{"compound": "Pd₂Ca₅Sb", "space_group": "I4/mcm", "method": "r2SCAN", "states at Fermi level with spin-orbit coupling [per eV per atom]": 0.46}
{"compound": "cubic antiperovskite AuRb₃O", "method": "r2SCAN+rVV10", "bulk over shear modulus": 1.83, "longitudinal sound speed [km/s]": 2.69, "transverse sound speed [km/s]": 1.51, "mean sound speed [km/s]": 1.68, "Debye temperature [K]": 157, "minimum lattice thermal conductivity [W/(m K)]": 0.31}
{"compound": "Hg₂AsO₄F", "space_group": "C2/c", "system": "S_F", "method": "r2SCAN with HSE06 band edges", "remark": "further charges may be stable", "transition level above valence band (+2/+1) [eV]": 0.51, "transition level below conduction band (+2/+1) [eV]": 1.70, "transition level above valence band (+1/-1) [eV]": 1.20, "transition level below conduction band (+1/-1) [eV]": 1.00}
{"compound": "MoTa₄Se₉S", "space_group": "R3m", "method": "r2SCAN+rVV10", "volume [Å³ per atom]": 21.7}